Task: estimate the PET-OMAD-S (machine-learned potential) result for tetragonal LaAg₃Al [No. 107] (remark: doubtful: it relaxed to a cell whose proportions differ from the given one's by over 8%).
Answer: cell volume V (10 atoms) 211.1 Å³ and volume per atom 21.11 Å³

Task: estimate the r2SCAN+U result for monoclinic MgNiPdO₄ [No. 10].
Answer: unit cell volume (7 atoms) 75.32 Å³ and volume per atom 10.76 Å³